Calculated properties

CeRb₂TeO₆ (Fm-3m) by r2SCAN shifted to the HSE06 gap => absorption threshold for vertical transitions at α = 10 μm⁻¹ 3.51 eV, direct absorption coefficient at 589 nm 0.00 per μm, η_max of an ideal 0.5 μm thick solar cell (direct transitions only) 1.3 %
PtMnSrO₆ (P312) by r2SCAN shifted to the HSE06 gap => absorption threshold for vertical transitions at α = 10 μm⁻¹ 1.28 eV, η_max of an ideal 0.5 μm thick solar cell (direct transitions only) 28.4 %